DFT results

r²SCAN gives SrLaScO4 (Cmc2_1) an energy above the convex hull of 33 meV/atom, an atomization energy per atom of 6.57 eV atom⁻¹ and a calculated density of 5.40 g cm⁻³.
r²SCAN gives YHfCo4 (F-43m) a logarithmic volume derivative of the magnetic moment of 1.60 and a K of 142 GPa.
r²SCAN gives La4RuCu (C2/c) a mean Bader basin volume V_Bader of La of 28.9 Å3, a mean Bader basin volume V_Bader of Ru of 25.5 Å3 and a mean Bader basin volume V_Bader of Cu of 28.9 Å3.
r²SCAN predicts that GdErO2Se (P3m1) (remark: 4f levels left out) has an energy above the convex hull of 7 meV/atom, a calculated density of 8.35 g cm⁻³ and a net magnetic moment excluding Er 4f moments of 0.00 μB per formula unit.
HSE predicts that Na2Be2AsP (C2/m) has a theoretical energy band gap of 1.94 eV.
r²SCAN predicts that Y4As2PS (P2/m) has a shear modulus of 61.2 GPa, an E-modulus of 149 GPa, a ν of 0.22, a calculated density of 5.05 g cm⁻³, a K of 87.7 GPa and a universal anisotropy of 0.47.
r2SCAN+rVV10 predicts that LiClF (P-1) has a 3p orbital population per Cl atom (occupied states) of 4.9, an occupied Cl 3p band center relative to the valence band maximum of -2.10 eV, a 2p orbital population per F atom (occupied states) of 5.8 and an occupied F 2p band center relative to the valence band maximum of -2.57 eV.
r2SCAN+rVV10 predicts that Ba6SbTe2I3 (C2/m) has a C44 of 24.6 GPa, a C55 of 24.4 GPa, a C66 of 17.0 GPa, a C15 of -11.8 GPa, a C25 of 12.0 GPa and a C35 of 0.2 GPa.
HSE06+D3(BJ) gives a neutral oxygen interstitial in ordered HfSe1.5Te0.5 (Pm) (24-atom cell, chemical potentials of the pure elements) (remark: doubtful: it includes the strain energy of another functional's geometry) an E_form of -2.02 eV.
r2SCAN+rVV10 with HSE06 band edges predicts that the Y2SiO5(10-1)/InSe(0001) [P-6m2] heterojunction has a VBO (Y2SiO5 relative to InSe) of -2.42 eV and a CBO (Y2SiO5 relative to InSe) of 3.04 eV.
r2SCAN+U gives Mg2CrTa2O8 (P-1) an energy above the convex hull of 63 meV/atom, a calculated density of 6.62 g cm⁻³ and a formation energy with SOC of -2.967 eV atom⁻¹.
r²SCAN gives MgZnSi2P4 (I-4) a C11 of 132 GPa, a C12 of 59.3 GPa, a C13 of 67.6 GPa, a C33 of 120 GPa, a C44 of 63.0 GPa and a C66 of 57.2 GPa.
r²SCAN gives Cu6SnWS8 (F-43m) a shear modulus of 25.3 GPa, an E-modulus of 66.9 GPa, a ν of 0.32, a calculated density of 4.95 g cm⁻³, a K of 63.5 GPa and a universal anisotropy of 0.51. Measurements on Cu6SnWS8 (F-43m) find a density of 4.88 g/cm³ (kiddcreekite).
r2SCAN+rVV10 gives Fm-3m CaTe(100) on Fm-3m SnTe(100) an ideal work of separation of 0.719 J/m^2, a shortest nearest-neighbor distance across the interface of 3.20 Å and a dipole-induced potential shift at the interface of -0.535 eV.
r2SCAN+rVV10 and r2SCAN predicts that CdIn2Se4 (P-42m) has a dominant Raman mode frequency of 143 cm^-1, an integrated intensity of the strongest Raman line as a percentage of the total of 51, a Raman efficiency dS/dΩ of the most intense line of 3800 ×10⁻⁹ per cm per sr, a spectrally integrated Raman efficiency (all bands) of 7400 ×10⁻⁹ per cm per sr and a ⟨ε∞⟩ of 6.69.
HSE06 + spin-orbit coupling predicts that p-type carriers in Sr3ScIrO6 (R-3c) (remark: The holes are so heavy that they may hop rather than move in bands, which the calculation assumes) has a 300 K Seebeck coefficient when doped to 1e+18 carriers per cubic centimeter of 784 μV K⁻¹, a 300 K Seebeck coefficient when doped to 1e+19 carriers per cubic centimeter of 586 μV K⁻¹, a 300 K Seebeck coefficient when doped to 1e+20 carriers per cubic centimeter of 387 μV K⁻¹ and a 300 K Seebeck coefficient when doped to 1e+21 carriers per cubic centimeter of 182 μV K⁻¹.
r2SCAN, with independent particles predicts that Th2Co6B (Fm-3m) has an extinction coefficient κ of the film at a wavelength of 365 nm of 3.28 and a film refractive index at 365 nm of 3.54.
r2SCAN+rVV10 gives Ag2MoCl6(10-14) surface (R-3) a γ_surf of 0.26 J/m^2.
r2SCAN+rVV10 gives InSn(110) surface (P4/mmm) a vacuum work function of 4.04 eV.
r2SCAN+U shifted to the HSE06 gap predicts that In3UCl7 (Cm) has a theoretical onset energy in excess of the band gap Eg of 0.40 eV, a photon energy at which the direct absorption coefficient reaches 10 μm⁻¹ of 3.67 eV, a direct-transition absorption coefficient α(589 nm) of 0.00 per μm and an ideal solar cell efficiency for a 0.5 μm thick absorber with direct absorption only of 10.9 %.
r2SCAN + spin-orbit coupling predicts that Y2MnGa6 (Fm-3m) has a Mn orbital magnetic moment (spin quantization axis along a) of 0.011 Bohr magnetons.
HSE gives a titanium interstitial in a-LaAlO3 (site-averaged) (remark: this method missed its lab check; a learned potential made the glass; only 1 of 6 sites gave a value) an Et − EV, vertical transition +3 → +2 of 4.52 eV, a vertical (Franck–Condon) +3 → +2 transition level below the CBM of 0.78 eV, an Et − EV, vertical transition +2 → +1 of 5.22 eV and a vertical (Franck–Condon) +2 → +1 transition level below the CBM of 0.07 eV.
r2SCAN + spin-orbit coupling gives eakerite (Ca2Al2SnSi6O18(OH)2·2H2O) a VB spin splitting of 0.00 meV, an α (VB spin splitting) of 0.00 eV Å, a spin-splitting energy ΔE (CB) of 0.00 meV and a conduction band spin splitting parameter αc of 0.00 eV Å.
r²SCAN gives Nd2Ni12P7 (P-6) a CIELAB lightness L* of 73, an a* value of 2, a b* (CIELAB color) of 6 and a C* (CIELAB color) of 7.
r2SCAN+rVV10 gives NaGaP2Se6 (P-31c) a mean Bader basin volume V_Bader of Na of 9.0 Å3, a mean Bader basin volume V_Bader of Ga of 12.9 Å3, a mean Bader basin volume V_Bader of P of 15.4 Å3 and a mean Bader basin volume V_Bader of Se of 31.8 Å3.
r²SCAN predicts that CuMnSnS4 (Imma) has a largest phonon frequency in the Brillouin zone of 362 cm^-1, a mean phonon frequency of 201 cm^-1, a ΘD from the first moment of the phonon DOS of 385 K, a width of the widest forbidden frequency range between phonon bands of 0 cm^-1, a vibrational energy at 0 K of 37.4 meV/atom and an isochoric specific heat capacity (298 K) of 0.437 J/g·K.
GGA-PBEsol predicts that SnGe2O6 (Ima2) (same cell size and shape as SnSi2O6) has a softest optical mode frequency at q = 0 (negative if unstable) of -109.9 cm^-1.
r²SCAN gives La3CeNd2N6 (C2/m) an average imaginary part of the interband relative permittivity (800–2500 nm) of 4.9.
r2SCAN and r2SCAN+rVV10 predicts that CsPt2Se3 (R-3m) has a maximum polar LO phonon wavenumber of 232 cm^-1.
r2SCAN+rVV10 predicts that P-3m1 CaI2(0001) on P-3m1 Mg3Sb2(0001) has an ideal work of separation of 0.240 J/m^2, a shortest nearest-neighbor distance across the interface of 3.23 Å and a dipole-induced potential shift at the interface of -0.704 eV.
r2SCAN+rVV10 with HSE06 band edges gives a Tl(0001)/Sr-terminated SrSnO3(010) (orthorhombic perovskite type) stack an n-type Schottky barrier height of 0.49 eV.
r²SCAN gives YScMn2Si2 (P4mm) an atomic volume of 18.1 Å^3/atom.